{"compound": "B3N3H3Br3", "space_group": "Pnma", "method": "r2SCAN+rVV10", "vibrational free energy (50 K) [meV/atom]": 155, "vibrational free energy (100 K) [meV/atom]": 152, "vibrational free energy (200 K) [meV/atom]": 140, "vibrational free energy (298 K) [meV/atom]": 123, "vibrational free energy (600 K) [meV/atom]": 44, "vibrational free energy (1000 K) [meV/atom]": -103}
{"compound": "CdInSbTe", "space_group": "R3m", "method": "r2SCAN+rVV10", "vibrational free energy (50 K) [meV/atom]": 18, "vibrational free energy (100 K) [meV/atom]": 10, "vibrational free energy (200 K) [meV/atom]": -20, "vibrational free energy (298 K) [meV/atom]": -62, "vibrational free energy (600 K) [meV/atom]": -235, "vibrational free energy (1000 K) [meV/atom]": -525}
{"compound": "3R-MoSeS", "space_group": "R3m", "method": "r2SCAN+rVV10", "vibrational free energy (50 K) [meV/atom]": 46, "vibrational free energy (100 K) [meV/atom]": 44, "vibrational free energy (200 K) [meV/atom]": 32, "vibrational free energy (298 K) [meV/atom]": 11, "vibrational free energy (600 K) [meV/atom]": -94, "vibrational free energy (1000 K) [meV/atom]": -292}
{"compound": "Na3Gd(CO3)3", "space_group": "Ama2", "method": "r2SCAN", "vibrational free energy (50 K) [meV/atom]": 95, "vibrational free energy (100 K) [meV/atom]": 94, "vibrational free energy (200 K) [meV/atom]": 84, "vibrational free energy (298 K) [meV/atom]": 67, "vibrational free energy (600 K) [meV/atom]": -17, "vibrational free energy (1000 K) [meV/atom]": -177}